According to DFT (PBE), S4SbTl2Y [P2/m, #10] has a unit-cell volume of 212.6 Å³ and a number of atoms in the cell of 8.
At the DFT (PBEsol) level, BeSe4Zn3 [R3m, #160] shows a unit-cell volume (hexagonal axes, 24 atoms) of 503.6 Å³.
According to DFT (PBE), CSiO4 [P321] has a unit-cell volume of 139.3 Å³ and a number of formula units Z of 2.
At the PET-MAD-S 1.6 (machine-learned potential) level, Pd8Au2Te [C2/m] shows a unit-cell volume (Z = 2) of 351.3 Å³.
According to SevenNet-0+D3(BJ) (machine-learned potential), HgAlAsSe [R3m] has a unit-cell volume (hexagonal axes) of 306.0 Å³ and a number of atoms in the cell of 12.
According to MACE-MPA-0 (machine-learned potential), N4PSc4Ta [Immm, #71] has a unit-cell volume of 248.3 Å³ and a number of formula units Z of 2.
According to GFN1-xTB (tight binding), MoS5Zr [I4mm, #107] has a unit-cell volume of 477.0 Å³ and a number of atoms in the cell of 14.
According to r2SCAN meta-GGA, Cu2I5V [Pm, #6] has a unit-cell volume of 511.8 Å³, a number of formula units Z of 2 and a volume per atom of 31.99 Å³.